crystal  space group  system  theory  remark  result
Ca3Ga3NbSi2O14  P321  -  r2SCAN meta-GGA  -  heat capacity per unit mass at constant volume and 298 K 0.586 J/(g K)
AuZr2C  Cmcm, #63  (100) facet, thickness t = 4.9 Å  HISS  doubtful: it includes the strain energy of another functional's geometry  surface energy per unit area 2.44 J m⁻²
MgSO3 (magnesium sulfite)  R-3, #148  -  r²SCAN shifted to the HSE06 gap  -  n(0) 1.70; ion-clamped dielectric constant 2.89; 589 nm refractive index 1.72; double refraction at long wavelengths 0.005; birefringence (λ = 589 nm) 0.006; Abbe number Vd 55
ordered Zr0.25Ti0.75Cu  P4mm, #99  -  DFT (PBEsol)  -  bulk resistivity at room temperature 20.4 μΩ-cm